Simulation summary

With hybrid DFT (HSE06), we obtain for RbCrTe2O8 in P-3 (remark: another spin order may be lower) a net moment of 3.0 μB/formula unit. Calculations on SrCu3O4 in Cmmm with LDA+U (remark: doubtful; other calculations of this phase find no net moment) yield a magnetic moment of 1.00 μB/formula unit. With HSEsol, we obtain for RbTl4Br2Cl3 in Immm a total magnetic moment of 0.00 μB per formula unit. Calculations on EuPt2 in Fd-3m with DFT (r2SCAN) yield a total spin moment of 7.03 μB/formula unit. With r2SCAN+rVV10, we obtain for Be3WN4 in Pmn21 a magnetic moment of 0.00 μB per formula unit. Calculations on Al2SbO5F in Pnma with DFT (r2SCAN) yield a net moment of 0.00 μB/formula unit. Calculations on CsNaSnO3 in Cmcm with DFT (r2SCAN) yield a net moment of 0.00 μB/formula unit. With r2SCAN+rVV10, we obtain for KCePuS4 in Imma a net moment per formula unit of 5.00 μB. Calculations on BaIr in R-3m with r2SCAN+rVV10 yield a net magnetic moment of 0.9 μB/formula unit. Calculations on gamma-In2Se3 with DFT (r2SCAN) yield a net magnetic moment per f.u. of 0.00 Bohr magnetons. With DFT (r2SCAN), we obtain for Li3BiO4 in P2/c a total spin moment of 0.00 μB/formula unit. With DFT (r2SCAN), we obtain for NaGeO2F in Pna21 a total magnetic moment per formula unit of 0.00 μB.